First-principles data

Q: What does r²SCAN+rVV10 with HSE06 band edges give for the SnS/WSTe vdW heterojunction (remark: this method failed a lab check: barrier for holes)?
A: The VBO (bottom layer − the top layer) is 0.415 eV.

Q: What does r²SCAN+rVV10 with HSE06 band edges give for the PtTeSe/HfS2 vdW heterojunction (remark: this method failed a lab check: barrier for holes)?
A: The VBO (bottom layer − the top layer) is -1.192 eV.

Q: What does r²SCAN+rVV10 with HSE06 band edges give for MoTeSe on PbI2 (remark: this method failed a lab check: barrier for holes)?
A: The VBO (bottom layer − the top layer) is -1.038 eV.

Task: estimate the r²SCAN+rVV10 with HSE06 band edges result for the CdI2/MoS2 vdW heterojunction (remark: this method failed a lab check: barrier for holes).
Answer: VBO (bottom layer − the top layer) 0.445 eV

Q: What does r²SCAN+rVV10 with HSE06 band edges give for the HfSe2/WTe2 vdW heterojunction (remark: unreliable, as it has next to no gap; this method failed a lab check: barrier for holes)?
A: The VBO (bottom layer − the top layer) is 1.06 eV.

Task: estimate the r²SCAN+rVV10 with HSE06 band edges result for the MgI2/WS2 vdW heterojunction (remark: this method failed a lab check: barrier for holes).
Answer: VBO (bottom layer − the top layer) 0.907 eV

Q: What does r²SCAN+rVV10 with HSE06 band edges give for the GaS/WTeS vdW heterojunction (remark: this method failed a lab check: barrier for holes)?
A: The VBO (bottom layer − the top layer) is 0.795 eV.

Q: What does r²SCAN+rVV10 with HSE06 band edges give for the MoTe2/PdS2 vdW heterojunction (remark: this method failed a lab check: barrier for holes)?
A: The VBO (bottom layer − the top layer) is -1.08 eV.

Task: estimate the r²SCAN+rVV10 with HSE06 band edges result for the PtTe2/WSe2 vdW heterojunction (remark: this method failed a lab check: barrier for holes).
Answer: VBO (bottom layer − the top layer) -0.651 eV

Q: What does r²SCAN+rVV10 with HSE06 band edges give for the GaS/MgAl2S4 vdW heterojunction (remark: this method failed a lab check: barrier for holes)?
A: The VBO (bottom layer − the top layer) is 0.877 eV.